Calculated properties

formula  symmetry  system  theory  result
Fe3 Gd2 Si5  P4/mnc  -  r²SCAN  volume 14.9 Å³/atom
wurtzite aluminum antimonide  P63mc  electron transport  r2SCAN with spin–orbit coupling  900 K Seebeck coefficient when doped to 1e+18 carriers per cubic centimeter -730 uV/K; 900 K Seebeck coefficient when doped to 1e+19 carriers per cubic centimeter -536 uV/K; 900 K Seebeck coefficient when doped to 1e+20 carriers per cubic centimeter -339 uV/K; 900 K Seebeck coefficient when doped to 1e+21 carriers per cubic centimeter -149 uV/K
SrZn2GaAl  Imm2  -  r²SCAN  ε2 at 0.5 eV excluding the intraband (Drude) term 29; ε2 at 0.75 eV excluding the intraband (Drude) term 21; ε2 at 1 eV excluding the intraband (Drude) term 17; ε2 at 1.25 eV excluding the intraband (Drude) term 15; ε2 at 1.5 eV excluding the intraband (Drude) term 16; ε2 at 2 eV excluding the intraband (Drude) term 19
Ca1 O4 Rb6  P63mc  -  HSE  calculated direct band gap 2.84 eV; calculated Eg (with SOC) 2.84 eV